Computed values

r²SCAN+rVV10 gives La2MnSb4 [P-4m2] a V/N of 29.1 Å³/atom.
r²SCAN+rVV10 with HSE06 band edges predicts that R-3 MgTiO3(0001) on P63/mmc WSe2(0001) has a hole barrier from MgTiO3 into WSe2 of -1.49 eV and an electron barrier from WSe2 into MgTiO3 of 2.37 eV.
r²SCAN+rVV10 with HSE06 band edges predicts that Al_Si in tetragonal ordered MgSn0.5Si0.5As2 [I-4] (at the chemical potential limit most favorable to the defect) has a formation energy with the Fermi level at midgap of 0.33 eV.
r2SCAN gives Sr5V3O12Br [P63/m] a me* in the ab plane of 21 m0 and an electron mass parallel to the c-axis of 8.0 m0.
r²SCAN+rVV10 predicts that orthorhombic NpAuSrTe3 [Cmcm] has an occupied Te 5s band centre relative to the VBM of -11.28 eV, a Te 5p electron count per atom (filled states) of 4.7 and an occupied Te 5p band centre relative to the VBM of -2.75 eV.
HSE06 predicts that RbFeSbF6 [P1] has a maximum absolute local magnetic moment on Fe (atomic-sphere integration) of 3.37 μB.
r2SCAN predicts that Cu2ZnSiTe2S2 [Fmm2] has a highest longitudinal-optic (LO) polar mode frequency of 444 1/cm.
r2SCAN predicts that pyrite-type magnesium peroxide (remark: The zero-point shift is larger than 1.5 eV, far beyond any that we have tested, so it's doubtful) has a dE_g/dT due to thermal expansion at 300 K of -0.10 meV/K, an implicit (lattice dilation) part of the zero-point bandgap correction of -42 meV and a thermal expansion (TE) correction to the static-lattice bandgap at 300 K of -57 meV.
r2SCAN gives rhombohedral Zn2PtCa [R3m] a DOS within ~0.2 eV of EF of 0.436 states/eV per atom and a mean Fermi velocity ⟨vF⟩ of 6.773 10⁵ m/s.
r²SCAN+SOC gives BaCu2P4 [Fddd] a DOS within ~0.4 eV of EF of 0.149 states/eV per atom.
r2SCAN predicts that monoclinic Cu3PSe3S [Cm] (at 300 kelvin) has a 50% thermal conductivity accumulation frequency at 100 nm grain size of 40 1/cm and a 90% thermal conductivity accumulation frequency at 100 nm grain size of 89 1/cm.
r²SCAN+U predicts that monoclinic CoCuLi2F6 [P21/c] has an energy above the convex hull of 33 meV/atom and a crystallographic density Dx of 4.06 g/cm^3.
r²SCAN+DMFT at 600 K with a fixed double counting gives hexagonal VThC2 [P63/mmc] (double counting: fixed, bands: r2scan, kelvin: 600) a magnetic-ion PDOS normalized to the total DOS at the poorer DMFT gap edge (0 when the gap is absent or determined by a wide band) of 0.00 %.
r2SCAN gives Al(OH)3 [P212121] (remark: signs depend on the cell's orientation) a piezoelectric constant d14 of -1.8 pC/N, a piezoelectric constant d25 of 0.0 pC/N and a piezoelectric constant d36 of -0.3 pC/N.
r2SCAN gives Zr_Ti (8-fold site) in hexagonal Ti5Si3O [P63/mcm] (doped with 5% zirconium) a DOS within ~0.4 eV of EF of 0.511 states/eV per atom.
r²SCAN+rVV10 predicts that Pmc21 AlInN2(010) [wurtzite (10-10)] on Pna21 CdP2(100) has a W_sep of 1.48 J/m², a shortest interatomic distance across the interface of 2.23 Å and an interfacial dipole shift of -0.02 eV.